[r2SCAN] V2InC (P63/mmc): density = 7.17 g/cm³, energy above competing phases = -4 meV/atom, cohesive energy = 5.28 eV/atom, states at Fermi level = 0.60 per eV per atom
[r2SCAN] Al3 As1 Be1 Cs4 O16 Ti3 (P1): density = 3.70 g/cm³, energy above competing phases = 17 meV/atom, cohesive energy = 5.66 eV/atom